| Crystal | Space group | Method | Net moment [μB/formula unit] |
|---|---|---|---|
| orthorhombic ScTi₄N₅ | Immm, #71 | r2SCAN | 0.00 |
| monoclinic MnAu₂ | C2/m, #12 | r2SCAN | 0.00 |